Simulation summary

## LaY2PdPt2Sn3 in Amm2
r²SCAN results
remark: metallic, and in good metals electrons carry most of the heat
ratio of bulk to shear moduli (K/G): 2.12
longitudinal acoustic velocity: 4.24 km/s
transverse elastic wave velocity v_t: 2.28 km/s
average acoustic velocity: 2.55 km/s
θ_Debye: 269 K
glass limit of κ_lat: 0.62 W/(m·K)

## ordered BeGe0.5Si0.5As2 in I-4
r²SCAN results
ratio of bulk to shear moduli (K/G): 1.32
longitudinal acoustic velocity: 6.00 km/s
transverse elastic wave velocity v_t: 3.69 km/s
average acoustic velocity: 4.07 km/s
θ_Debye: 451 K
glass limit of κ_lat: 1.0 W/(m·K)

## Cu7Ag2 in I4/mmm
r²SCAN results
remark: metallic, and in good metals electrons carry most of the heat
ratio of bulk to shear moduli (K/G): 5.08
longitudinal acoustic velocity: 4.32 km/s
transverse elastic wave velocity v_t: 1.71 km/s
average acoustic velocity: 1.94 km/s
θ_Debye: 246 K
glass limit of κ_lat: 0.79 W/(m·K)

## K3Gd(BH4)6 in P21/c
r²SCAN results
ratio of bulk to shear moduli (K/G): 1.97
longitudinal acoustic velocity: 3.69 km/s
transverse elastic wave velocity v_t: 2.03 km/s
average acoustic velocity: 2.27 km/s
θ_Debye: 308 K
glass limit of κ_lat: 0.90 W/(m·K)

## Ta5Mo4Au in P4/mmm
r²SCAN results
remark: metallic, and in good metals electrons carry most of the heat
ratio of bulk to shear moduli (K/G): 3.35
longitudinal acoustic velocity: 4.69 km/s
transverse elastic wave velocity v_t: 2.17 km/s
average acoustic velocity: 2.44 km/s
θ_Debye: 283 K
glass limit of κ_lat: 0.76 W/(m·K)

## Nb2Mn3Ru in P63/mmc
r²SCAN results
remark: metallic, and in good metals electrons carry most of the heat
ratio of bulk to shear moduli (K/G): 1.77
longitudinal acoustic velocity: 5.73 km/s
transverse elastic wave velocity v_t: 3.25 km/s
average acoustic velocity: 3.61 km/s
θ_Debye: 438 K
glass limit of κ_lat: 1.1 W/(m·K)

## HfAuIn2 in P4/mmm
r²SCAN results
remark: metallic, and in good metals electrons carry most of the heat
ratio of bulk to shear moduli (K/G): 2.55
longitudinal acoustic velocity: 3.71 km/s
transverse elastic wave velocity v_t: 1.88 km/s
average acoustic velocity: 2.11 km/s
θ_Debye: 231 K
glass limit of κ_lat: 0.56 W/(m·K)

## Li3Ag2Ge3 in Pn-3m
r²SCAN results
remark: metallic, and in good metals electrons carry most of the heat
ratio of bulk to shear moduli (K/G): 2.48
longitudinal acoustic velocity: 4.14 km/s
transverse elastic wave velocity v_t: 2.12 km/s
average acoustic velocity: 2.38 km/s
θ_Debye: 280 K
glass limit of κ_lat: 0.73 W/(m·K)

## Tb(NO3)3 in P21/c
r2SCAN+rVV10 results
ratio of bulk to shear moduli (K/G): 1.84
longitudinal acoustic velocity: 3.67 km/s
transverse elastic wave velocity v_t: 2.06 km/s
average acoustic velocity: 2.29 km/s
θ_Debye: 296 K
glass limit of κ_lat: 0.82 W/(m·K)

## YCo3Ge2 in P6/mmm
r²SCAN results
remark: metallic, and in good metals electrons carry most of the heat
ratio of bulk to shear moduli (K/G): 1.55
longitudinal acoustic velocity: 6.22 km/s
transverse elastic wave velocity v_t: 3.66 km/s
average acoustic velocity: 4.06 km/s
θ_Debye: 498 K
glass limit of κ_lat: 1.3 W/(m·K)

## AsPO5 in P212121
r²SCAN results
ratio of bulk to shear moduli (K/G): 1.57
longitudinal acoustic velocity: 7.52 km/s
transverse elastic wave velocity v_t: 4.42 km/s
average acoustic velocity: 4.89 km/s
θ_Debye: 650 K
glass limit of κ_lat: 1.8 W/(m·K)

## Ca6Mg5Ag in Cmmm
r²SCAN results
remark: metallic, and in good metals electrons carry most of the heat
ratio of bulk to shear moduli (K/G): 1.89
longitudinal acoustic velocity: 4.69 km/s
transverse elastic wave velocity v_t: 2.62 km/s
average acoustic velocity: 2.91 km/s
θ_Debye: 279 K
glass limit of κ_lat: 0.57 W/(m·K)

## LiEuIrH6 in F-43m
r²SCAN results
ratio of bulk to shear moduli (K/G): 4.31
longitudinal acoustic velocity: 2.98 km/s
transverse elastic wave velocity v_t: 1.25 km/s
average acoustic velocity: 1.42 km/s
θ_Debye: 193 K
glass limit of κ_lat: 0.64 W/(m·K)

## LaPtGa2Ge in I4mm
r²SCAN results
remark: metallic, and in good metals electrons carry most of the heat
ratio of bulk to shear moduli (K/G): 2.10
longitudinal acoustic velocity: 4.19 km/s
transverse elastic wave velocity v_t: 2.26 km/s
average acoustic velocity: 2.53 km/s
θ_Debye: 276 K
glass limit of κ_lat: 0.66 W/(m·K)

## BaCr10S16 in P-1
r²SCAN results
ratio of bulk to shear moduli (K/G): 1.58
longitudinal acoustic velocity: 5.46 km/s
transverse elastic wave velocity v_t: 3.20 km/s
average acoustic velocity: 3.55 km/s
θ_Debye: 396 K
glass limit of κ_lat: 0.93 W/(m·K)

## SrPd4Bi12 in Im-3
r2SCAN+rVV10 results
remark: metallic, and in good metals electrons carry most of the heat
ratio of bulk to shear moduli (K/G): 3.82
longitudinal acoustic velocity: 3.02 km/s
transverse elastic wave velocity v_t: 1.33 km/s
average acoustic velocity: 1.50 km/s
θ_Debye: 146 K
glass limit of κ_lat: 0.34 W/(m·K)

## C20H20CdN2O8 in P-1
r2SCAN+rVV10 results
ratio of bulk to shear moduli (K/G): 2.46
longitudinal acoustic velocity: 4.15 km/s
transverse elastic wave velocity v_t: 2.13 km/s
average acoustic velocity: 2.39 km/s
θ_Debye: 340 K
glass limit of κ_lat: 1.1 W/(m·K)

## MgMnVF6 in P42nm
r2SCAN+U results
ratio of bulk to shear moduli (K/G): 2.84
longitudinal acoustic velocity: 6.36 km/s
transverse elastic wave velocity v_t: 3.12 km/s
average acoustic velocity: 3.50 km/s
θ_Debye: 453 K
glass limit of κ_lat: 1.3 W/(m·K)

## AgRhSnS4 in Imma
r²SCAN results
ratio of bulk to shear moduli (K/G): 2.54
longitudinal acoustic velocity: 4.98 km/s
transverse elastic wave velocity v_t: 2.53 km/s
average acoustic velocity: 2.84 km/s
θ_Debye: 310 K
glass limit of κ_lat: 0.75 W/(m·K)

## MoNi6Pd in P4/mmm
r²SCAN results
remark: metallic, and in good metals electrons carry most of the heat
ratio of bulk to shear moduli (K/G): 2.35
longitudinal acoustic velocity: 5.94 km/s
transverse elastic wave velocity v_t: 3.09 km/s
average acoustic velocity: 3.46 km/s
θ_Debye: 455 K
glass limit of κ_lat: 1.3 W/(m·K)

## LiCl·H2O in Cmcm
r²SCAN results
ratio of bulk to shear moduli (K/G): 1.80
longitudinal acoustic velocity: 5.36 km/s
transverse elastic wave velocity v_t: 3.03 km/s
average acoustic velocity: 3.37 km/s
θ_Debye: 450 K
glass limit of κ_lat: 1.3 W/(m·K)

## kappa-gallium oxide in Pna21
r²SCAN results
ratio of bulk to shear moduli (K/G): 2.62
longitudinal acoustic velocity: 7.04 km/s
transverse elastic wave velocity v_t: 3.54 km/s
average acoustic velocity: 3.97 km/s
θ_Debye: 546 K
glass limit of κ_lat: 1.7 W/(m·K)
experiment: Ga2O3 (C2/m): Debye temperature = 738 K

## Mg6InGa6 in Immm
r²SCAN results
remark: metallic, and in good metals electrons carry most of the heat
ratio of bulk to shear moduli (K/G): 3.74
longitudinal acoustic velocity: 4.02 km/s
transverse elastic wave velocity v_t: 1.79 km/s
average acoustic velocity: 2.01 km/s
θ_Debye: 221 K
glass limit of κ_lat: 0.57 W/(m·K)

## SrMg8Ir4 in I4/mmm
r²SCAN results
remark: metallic, and in good metals electrons carry most of the heat
ratio of bulk to shear moduli (K/G): 3.16
longitudinal acoustic velocity: 4.26 km/s
transverse elastic wave velocity v_t: 2.01 km/s
average acoustic velocity: 2.26 km/s
θ_Debye: 254 K
glass limit of κ_lat: 0.65 W/(m·K)